First-principles data

1. orthorhombic calcium zirconium oxide: PBE+D3 unit cell volume 257.4 Å³, number of formula units Z 4
2. triclinic Bi6O5F8 (P1): r2SCAN unit cell volume 283.5 Å³, number of formula units Z 1
3. monoclinic Ga3PTe3 (Cm): HSEsol unit cell volume 376.0 Å³, number of formula units Z 2, volume per atom 26.86 Å³
4. AlMoB MAB phase (Cmcm): r2SCAN unit cell volume 138.8 Å³, number of formula units Z 4
5. NH4VCl3 (P-43m): r2SCAN+rVV10 unit cell volume 120.3 Å³, number of formula units Z 1
6. Ca2Pd2O5 (P21/c): r2SCAN unit cell volume (36 atoms) 441.7 Å³
7. orthorhombic RhLaGe2 (Cmcm): PBEsol unit cell volume (16 atoms) 322.2 Å³
8. monoclinic sodium hexabromoplatinate (P2_1/c): r2SCAN+rVV10 unit cell volume (18 atoms) 478.3 Å³
9. FeTiN2 (R-3m): r2SCAN unit cell volume (hexagonal axes, 12 atoms) 114.0 Å³, volume per atom 9.500 Å³
10. triclinic VN2F4 (P-1): vdW-DF2 unit cell volume (7 atoms) 109.1 Å³
11. tetragonal Sn2CaPbO6 (P4/mmm): MACE-MPA-0 (machine-learned potential) unit cell volume 136.7 Å³, number of atoms in the cell 10
12. tetragonal Mg3Ge2 (P4_32_12): r2SCAN unit cell volume 392.6 Å³, number of atoms in the cell 20, volume per atom 19.63 Å³
13. hcp Li (P63/mmc): PET-OMAD-S (machine-learned potential) unit cell volume 40.51 Å³, number of atoms in the cell 2, volume per atom 20.25 Å³
14. monoclinic SnGaIn2Se6 (C2/c): r2SCAN+rVV10 unit cell volume (40 atoms) 1090 Å³
15. tetragonal WMoPb2O8 (I-4): r2SCAN unit cell volume 360.8 Å³, number of formula units Z 2
16. tetragonal ZrTi2HfO8 (I-4): PBEsol unit cell volume 252.7 Å³, number of atoms in the cell 24